DFT results

According to r2SCAN, orthorhombic cobalt boride Co₃B in Pnma, No. 62 has a dNN(Co–B) of 2.01 Å.

At the r2SCAN+U+rVV10 level, monoclinic gallium vanadium chloride Ga₂VCl₈ in C2/c, No. 15 shows a dNN(Ga–Cl) of 2.13 Å and a dNN(V–Cl) of 2.50 Å.

According to r2SCAN+rVV10, orthorhombic barium palladium antimonide BaPdSb₃ in Cmcm, No. 63 has a dNN(Pd–Sb) of 2.70 Å and a dNN(Ba–Sb) of 3.64 Å.

At the r2SCAN level, monoclinic platinum gallium germanide Pt₃Ga₅Ge in C2/c, No. 15 shows a dNN(Pt–Ge) of 2.55 Å and a dNN(Pt–Ga) of 2.57 Å.

At the r2SCAN level, tetragonal zirconium tantalum nitride ZrTaN in P4/nmm, No. 129 shows a dNN(Ta–N) of 2.11 Å and a dNN(Zr–N) of 2.22 Å.

According to r2SCAN, orthorhombic Sc₆Mg₂Co intermetallic in Amm2, No. 38 has a dNN(Sc–Co) of 2.62 Å and a dNN(Sc–Mg) of 3.10 Å.

At the r2SCAN level, cubic francium potassium scandium fluoride Fr₂KScF₆ in Fm3̄m, No. 225 shows a dNN(Sc–F) of 2.03 Å, a dNN(K–F) of 2.61 Å and a dNN(Fr–F) of 3.29 Å.

According to r2SCAN, orthorhombic Y₃CSb in Cmmm, No. 65 has a dNN(Y–C) of 2.42 Å and a dNN(Y–Sb) of 3.34 Å.

At the r2SCAN level, rhombohedral lithium strontium rhodium oxide LiSr₃RhO₆ in R3̄c, No. 167 shows a dNN(Rh–O) of 1.97 Å, a dNN(Li–O) of 2.25 Å and a dNN(Sr–O) of 2.48 Å.

According to r2SCAN, monoclinic NaCrP₂S₆ in P2₁/c, No. 14 has a dNN(P–S) of 1.96 Å, a dNN(Cr–S) of 2.41 Å and a dNN(Na–S) of 2.88 Å.

At the r2SCAN level, hexagonal La₃FeSiS₇ in P6₃, No. 173 shows a dNN(Si–S) of 2.10 Å, a dNN(Fe–S) of 2.55 Å and a dNN(La–S) of 2.84 Å.

According to r2SCAN, orthorhombic titanium copper phosphide Ti₁₁CuP₈ in Pbam, No. 55 has a dNN(Cu–P) of 2.41 Å and a dNN(Ti–P) of 2.43 Å.